Simulation summary

## TlSr2YCu2O7 (space group P4/mmm)
r2SCAN results
magnetic moment: 0.00 μB/formula unit

## FeBr4 (space group I-42m, #121)
OFR2 results
remark: another spin order may be lower
magnetic moment: 4.0 μB/formula unit

## K4Mn7As6 (space group C2)
r2SCAN results
magnetic moment: 5.00 μB/formula unit

## Hg2OCl (space group C2/c, #15)
PBE results
magnetic moment: 0.00 μB/formula unit

## PdCo2MnNi4 (space group P-4m2, #115)
r2SCAN results
remark: another spin order may be lower
magnetic moment: 10.46 μB/formula unit

## Heusler MnAu2Al
PBEsol results
magnetic moment: 3.83 μB/formula unit

## NpFe2Si2 (space group I4/mmm, #139)
MVS results
remark: doubtful; other calculations of this phase find no net moment
magnetic moment: 0.97 μB/formula unit

## Sc2Zr2MoTc7 (space group Cm, #8)
r2SCAN results
magnetic moment: 0.00 μB/formula unit

## CsCd4Fe5S12 (space group P1, #1)
r2SCAN results
magnetic moment: 0.00 μB/formula unit

## SrB3O5F (space group P21, #4)
r2SCAN results
magnetic moment: 0.00 μB/formula unit

## NaAu3Ge (space group Pa-3, #205)
r2SCAN results
magnetic moment: 0.00 μB/formula unit

## AgMn4Se8 (space group F-43m, #216)
r2SCAN results
magnetic moment: 13.0 μB/formula unit